DFT results

CaAgGe2O6 (C2/c) by hybrid DFT (HSE06) → electronic contribution to the dielectric constant 3.83, refr. index 1.96, optical birefringence 0.280, sub-bandgap reflectance 0.105, electronic polarizability 15.9 Å³ per formula unit
RbSc(SO4)2 (P-3m1) by hybrid DFT (HSE06) → electronic contribution to the dielectric constant 2.38, refr. index 1.54, optical birefringence 0.032, sub-bandgap reflectance 0.046, electronic polarizability 14.4 Å³ per formula unit [expt.: RbSc(SO4)2 (phase not stated): refractive index 1.553 (single crystal, at 589 nm, greatest principal value)]
NiGeTaO6 (P4_2nm) by hybrid DFT (HSE06) → electronic contribution to the dielectric constant 5.75, refr. index 2.40, optical birefringence 0.230, sub-bandgap reflectance 0.169, electronic polarizability 13.5 Å³ per formula unit
Ba2VS3F2 (Pnma) by r2SCAN and HSE06 → electronic contribution to the dielectric constant 4.25, lattice contribution to the permittivity ε_latt 5.79, refr. index 2.06, optical birefringence 0.139, sub-bandgap reflectance 0.120, electronic polarizability 22.9 Å³ per formula unit